Computed values

SnAgCuY<sub>2</sub> in Pm, monoclinic was studied in SevenNet-0 (machine-learned potential) (remark: doubtful: the cell and its end members may not have kept one structure), where its mixing energy relative to Y<sub>2</sub>Cu<sub>2</sub>Sn and Y<sub>2</sub>Ag<sub>2</sub>Sn in the Cmmm structure equals 13.34 meV/atom.